DFT results

CuLiO₂ (P4̄m2) by r²SCAN+U → cell volume V (Z = 4) 156.5 Å³
InMg₂CsBr₆ (P6̄m2) by DFT-r2SCAN → unit-cell volume (Z = 1) 316.0 Å³, volume per atom 31.60 Å³